Compound; Symmetry; Functional; Remark; Magnetic moment [μB/formula unit]
Mn-Co-Ga compound Mn3Co3Ga2; No. 47; r2SCAN; the magnetic order is undecided; 15.23